Computed values

| Formula | Symmetry | Functional | Result |
|---|---|---|---|
| FeCoSi | P63/mmc | r2SCAN + SOC | magnetic anisotropy energy density -1.18 MJ/m³; magnetocrystalline energy -0.12 meV per magnetic atom; magnetic polarization J (spin only) 1.14 T |
| monoclinic NbO5Ru | Cc | r2SCAN+rVV10 | magnetic moment 0.00 μB per atom |